Mo1 Rh1 (P-6m2)
functional: r²SCAN
entropy at 298.15 K: 64.30 J/(mol K)